HfZr$_{2}$TiS$_{8}$ (space group P2) by HSE06+D3 => average interlayer spacing 5.969 Å